Simulation summary

- Rh4AuZn5 [P4/mmm]: r²SCAN density of states at the Fermi level 0.34 per eV per atom
- Zr$_2$Pd$_3$Cu$_2$ [C2/m, #12]: r²SCAN density of states at the Fermi level 0.42 per eV per atom
- Li$_{11}$GeAs$_5$ [Cm, #8]: r²SCAN density of states at the Fermi level 0.020 per eV per atom
- Sr$_3$Cr$_2$O$_6$ [I4/mmm, #139]: r2SCAN+U density of states at the Fermi level 0.018 per eV per atom
- K2ZrSnTe4 [P2/m]: r2SCAN+rVV10 density of states at the Fermi level 0.046 per eV per atom
- Sn6PSe3S2 [C2/m]: r2SCAN+rVV10 density of states at the Fermi level 0.27 per eV per atom
- ScCu$_2$Sn$_2$ [I4/mmm, #139]: r²SCAN density of states at the Fermi level 0.27 per eV per atom
- Mg$_2$ZrAu$_3$ [P4/mmm, #123]: r²SCAN density of states at the Fermi level 0.42 per eV per atom
- ZrSbSe$_4$ [C2/m, #12]: r2SCAN+rVV10 density of states at the Fermi level 0.35 per eV per atom
- Sc$_6$AsP$_2$Te$_3$ [C2/m, #12]: r²SCAN density of states at the Fermi level 0.46 per eV per atom
- hexagonal Y$_3$Ge$_5$ [P$\bar{6}$2c, #190]: r²SCAN density of states at the Fermi level 0.22 per eV per atom
- NiB (nickel monoboride) [Pnma, #62]: r²SCAN density of states at the Fermi level 0.36 per eV per atom
- LaYNiCu [Amm2, #38]: r²SCAN density of states at the Fermi level 0.88 per eV per atom
- Sc$_4$PtC$_2$ [Cmcm, #63]: r²SCAN density of states at the Fermi level 0.62 per eV per atom
- Ba$_3$Th$_2$UN$_6$ [C2/m, #12]: r²SCAN density of states at the Fermi level 0.21 per eV per atom
- FeRh$_{15}$Ir$_4$ [P4/mmm, #123]: r²SCAN density of states at the Fermi level 1.05 per eV per atom